{"formula": "Zr6CdPb", "sg": "P-6m2", "xc": "r²SCAN", "magnetic moment [μ_B/atom]": 0.0}
{"formula": "ZnRh2Se4", "sg": "Fd-3m", "xc": "r²SCAN", "compression modulus [GPa]": 95}
{"formula": "lanarkite (monobasic lead sulfate)", "xc": "HSE06", "calculated bandgap energy [eV]": 4.3}
{"formula": "CoSn(BO3)2", "sg": "R-3", "xc": "PBE", "calculated bandgap energy [eV]": 0.8}
{"formula": "LaCu3Fe4O12", "sg": "Im-3", "xc": "PBE", "magnetic moment [μ_B/atom]": 0.6}
{"formula": "TaNbWSe4S2", "sg": "Cm", "case": "2D slab, 2 layers thick", "xc": "PBE+D3(BJ)", "cleavage energy Ecl [J/m2]": 0.6}
{"formula": "CdI", "sg": "C2/m", "xc": "DD-r²SCANH with spin-orbit coupling", "DD-r²SCANH direct–fundamental gap difference Eg,dir − Eg [eV]": 0.06}
{"formula": "silicon arsenide (SiAs)", "sg": "P63/mmc", "xc": "r²SCAN+rVV10", "density ρ [g/cm3]": 3.76, "energy relative to competing phases [meV atom⁻¹]": 15, "cohesive energy (E_coh) [eV atom⁻¹]": 4.04, "experimental value": "SiAs (C2/m): density 3.76 g/cm³"}
{"formula": "Zr2TiN", "sg": "P63/mmc", "xc": "PBEsol", "minimum optical phonon frequency ω_min at the Γ point (imaginary modes negative) [cm^-1]": 49.78}
{"formula": "Pt3GeSi5", "sg": "Imm2", "xc": "PBE", "calculated bandgap energy [eV]": 0.0}
{"formula": "LiTlMoO4", "sg": "R3", "xc": "r²SCAN", "remark": "without LO-TO splitting", "top zone-centre optical mode [cm^-1]": 929}
{"formula": "FrLi(N3)2", "sg": "I-42d", "xc": "r²SCAN+rVV10", "pressure coefficient of the mean refractive index [10⁻³ per GPa]": 30.36, "maximum acousto-optical figure of merit n⁶p²/(ρv³) for longitudinal sound waves [10⁻¹⁵ s³/kg]": 51.1, "largest Brillouin scattering figure of merit n⁷p²/ρv [10⁻⁹ m² s/kg]": 599.9}